Computed values

Crystal & Symmetry & Functional & Result \\
\hline
ZnCd₂Sb₂P₄ & P4̄2m & SevenNet-0 (machine-learned potential) & cell volume V (9 atoms) 232.0 Å³; volume per atom 25.78 Å³ \\
Hg₂P₂Se₆ & R3̄ & HSE06+D3 & cell volume V (hexagonal axes) 717.6 Å³; number of atoms in the cell 30 \\
Hf4N5I & P-3m1 & DFT-PBE & volume of the conventional unit cell 148.0 Å³; number of atoms in the cell 10; volume per atom 14.80 Å³ \\
Ca3SiO5 & P-43m & DFT-HSE06 & unit cell volume (9 atoms) 123.3 Å³; volume per atom 13.70 Å³ \\
yttrium rhodium carbide (YRhC₂) & Amm2 & DFT-r2SCAN & cell volume V (Z = 2) 106.7 Å³ \\
scandium indium oxide (ScIn₅O₄) & P3̄m1 & DFT-r2SCAN & volume of the conventional unit cell 177.6 Å³; number of atoms in the cell 10; volume per atom 17.76 Å³ \\
BiCuSCl₂ & Cmcm & DFT-PBE & unit-cell volume (Z = 4) 454.4 Å³; volume per atom 22.72 Å³ \\
lithium platinum telluride (LiPtTe) & P6₃mc & DFT-r2SCAN & unit-cell volume (6 atoms) 117.1 Å³ \\